Computed values

AlBa₂O₆Ta [P4/mmm]; r2SCAN; volume of the conventional unit cell (Z = 1) 128.7 Å³
ClPSb₂ [P3m1]; PBEsol; volume of the conventional unit cell 295.8 Å³; number of atoms in the cell 12; volume per atom 24.65 Å³
LiNbO3 [C2/c]; MACE-MPA-0+D3(BJ) (machine-learned potential); volume of the conventional unit cell (40 atoms) 483.2 Å³; volume per atom 12.08 Å³
Cd₂MgSe₅Sn₂ [R3̄m]; mBEEF; volume of the conventional unit cell (hexagonal axes) 729.4 Å³; number of atoms in the cell 30